Simulation summary

Formula  Symmetry  System  Theory  Result
Y2Ir4NiGa3  C222  Al substituting for Ga (4-fold site), 1 in 9  HISS  DOS within ~0.4 eV of E$_{F}$ 0.381 states/eV per atom
ZnAsF5  C2/c  -  DFT-r2SCAN  formation energy per atom -2.31 eV per atom
Ti-Ag-Al compound Ti$_{4}$AgAl$_{5}$  P4/mmm, no. 123  -  DFT-r2SCAN  average volume per atom 16.1 Å³ per atom
Hf-Co-Ga compound HfCoGa$_{5}$  P4/mmm, no. 123  -  r2SCAN+rVV10  total magnetic moment per atom 0.00 μB/atom